DFT results

Calculations on TeSe2 (R-3m, no. 166) with r2SCAN+D3(BJ) yield a unit cell volume (hexagonal axes) of 251.1 Å³ and a number of atoms in the cell of 9. With MACE-MPA-0 (machine-learned potential), we obtain for KRbS (Pnma, no. 62) a unit cell volume (Z = 4) of 398.5 Å³ and a volume per atom of 33.21 Å³. Calculations on zinc-blende GaSb (F-43m) with PBE yield a unit cell volume (Z = 4) of 240.1 Å³. Calculations on AlLa2Mg (Fm-3m, no. 225) with WC yield a unit cell volume (16 atoms) of 445.9 Å³ and a volume per atom of 27.87 Å³. With PBE, we obtain for Sn2Mo (P6222, no. 180) a unit cell volume (Z = 3) of 179.2 Å³. Calculations on CeSrI4 (C2/c, no. 15) with r2SCAN+U yield a unit cell volume (Z = 4) of 962.4 Å³. Calculations on PtBr2F2 (C2/c) with rev-vdW-DF2 yield a unit cell volume (Z = 4) of 423.6 Å³. Calculations on AlN (Fm-3m) with optPBE-vdW yield a unit cell volume (8 atoms) of 67.61 Å³ and a volume per atom of 8.451 Å³.